First-principles data

SrPbCl6 (strontium lead chloride) (R-3m, No. 166) by r2SCAN+D3(BJ) (remark: doubtful) -> hole mass (harmonic mean over directions) 0.889 m_e
SrGeSb2O8 (C2/m) by DFT (PBEsol) (remark: doubtful) -> hole mass (harmonic mean over directions) 2.331 m_e
kesterite Cu2ZnGeS4 (I-4) by TASK -> hole mass (harmonic mean over directions) 0.740 m_e
Pb3CdS2Se2 (R-3m, No. 166) by r2SCAN meta-GGA -> hole mass (harmonic mean over directions) 0.338 m_e
MgZnS2 (Pmc21) by MS2 -> hole mass (harmonic mean over directions) 0.618 m_e
K5CuAs2 (potassium copper arsenide) (R-3m, No. 166) by r2SCAN meta-GGA (remark: doubtful) -> hole mass (harmonic mean over directions) 1.476 m_e
Cs2KLaI6 (cesium potassium lanthanum iodide) (Fm-3m, No. 225) by HSE06 hybrid DFT (remark: doubtful) -> hole mass (harmonic mean over directions) 1.405 m_e
ZnSc2O4 (zinc scandium oxide) (Fd-3m, No. 227) by mBJ -> hole mass (harmonic mean over directions) 1.299 m_e
Cs3RbCu2AsP (Pm, No. 6) by DFT (PBEsol) -> hole mass (harmonic mean over directions) 1.009 m_e, shear modulus (Hill average) 7.02 GPa, Young's modulus (Hill average) 18.81 GPa, highest zone-centre vibration of the computed cell 349.5 cm⁻¹, energy of mixing from Cs3RbCu2As2 and Cs3RbCu2P2 in the Pm structure -2.837 meV/atom, Poisson's ratio (Hill average) 0.340
Mg2Sn2PAs3 (C2, No. 5) by HSE06 hybrid DFT -> hole mass (harmonic mean over directions) 0.229 m_e
In3Ga2AlAs6 (C222) by r2SCAN+D3(BJ)-ATM -> hole mass (harmonic mean over directions) 0.110 m_e
half-Heusler TiNiGe (F-43m), +2.4% uniaxial strain along [111] by SCAN -> hole mass (harmonic mean over directions) 0.796 m_e, energy relative to the unstrained cell 6.389 meV/atom, uniaxial stress, positive in tension 5.812 GPa
C10HgMn2O10 (P-1, No. 2), at p = 3 GPa by optPBE-vdW -> hole mass (harmonic mean over directions) 3.390 m_e
Cu2ZnBr4 (copper zinc bromide) (I-42m, No. 121) by DFT (PBEsol) -> hole mass (harmonic mean over directions) 0.850 m_e, shear modulus (Hill average) 11.22 GPa, Young's modulus (Hill average) 29.10 GPa, elastic constant C11 32.05 GPa, elastic constant C12 18.26 GPa
LaYTa2O8 (lanthanum yttrium tantalum oxide) (P2, No. 3) by r2SCAN+D3(BJ) -> hole mass (harmonic mean over directions) 2.114 m_e
Sb4S3Te3 (Cm) by DFT-LDA -> hole mass (harmonic mean over directions) 0.198 m_e